DFT results

## NaLaMgTeO6 (space group P21/m)
DFT (r2SCAN) results
atomic volume: 12.1 Å3/atom

## ScMg2Zn (space group F-43m)
DFT (r2SCAN) results
formation energy per atom: -0.14 eV atom⁻¹

## MoO$_{2}$F (space group P4/mmm)
r2SCAN+rVV10 results
largest atomic magnetic moment: 0.47 Bohr magnetons
magnetization: 0.00 T
Fermi-level spin polarization magnitude: 0.00 %
energy by which FM order is favored over the best competing order: -12 meV per magnetic atom

## Ag2Cu2O3 (space group I41/amd), at 600 K
DFT (r2SCAN) results
percentage ratio of third-order to harmonic forces under classical thermal sampling: 29
4ph percentage of the scattering rate of heat-carrying modes: 23
100 × κ$_{C}$/(κ$_{P}$ + κ$_{C}$): 18

## Sr$_{2}$Al$_{2}$SiO$_{7}$ (space group P2$_{1}$)
DFT (r2SCAN) results
energy separation between the two highest valence bands: 0.00 eV

## CdAsP (space group I2$_{1}$2$_{1}$2$_{1}$)
DFT (r2SCAN) results
remark: signs depend on the cell's orientation
linear electrooptic coefficient r63 (ionic term): 0.39 pm/V
linear electrooptic coefficient r41 (ionic term): 0.05 pm/V
linear electrooptic coefficient r52 (ionic term): -0.11 pm/V

## Pb$_{4}$SnS$_{4}$Se (space group R-3m)
rev-vdW-DF2 results
wavenumber of the lowest-lying optical phonon at the Brillouin zone centre (negative if imaginary): 20.96 1/cm

## PdAu2Bi (space group Pmmn)
DFT (r2SCAN) results
absolute value of the nuclear quadrupole coupling constant of bismuth: 202 MHz
highest-frequency Bi NQR line: 30.9 MHz

## CaNi3Ga2 (space group P6/mmm)
DFT (r2SCAN) results
formation energy per atom: -0.46 eV atom⁻¹

## SrNiP2O7 (space group P21/c)
r2SCAN+U results
V$_{zz}$(Sr): 4.06 ×10²¹ V/m²
(V$_{xx}$ − V$_{yy}$)/V$_{zz}$ at the Sr site: 0.84
absolute value of the nuclear quadrupole coupling constant of strontium: 29.9 MHz
highest-frequency Sr NQR line: 4.69 MHz
V$_{zz}$(Ni): 7.30 ×10²¹ V/m²
(V$_{xx}$ − V$_{yy}$)/V$_{zz}$ at the Ni site: 0.53

## CaPdBi (space group F-43m)
r2SCAN+rVV10 results
Re(ε) at 633 nm: 3.0
ε″(633 nm): 1.7

## Ra$_{2}$InO$_{3}$Cl (space group P4/nmm)
DFT (r2SCAN) results
bulk modulus B: 67 GPa